Computed values

Q: What does r2SCAN+rVV10 give for aluminum magnesium oxynitride glass (Al0.94Mg0.06O0.588N0.588) (remark: a learned potential made the glass)?
A: The Cahill-Pohl lower limit to the thermal conductivity at 300 K is 1.5 W/mK, the κ_min (Cahill-Pohl, high-T limit) is 2.1 W/mK, the longitudinal speed of sound is 9.09 km/s and the shear wave velocity is 5.12 km/s.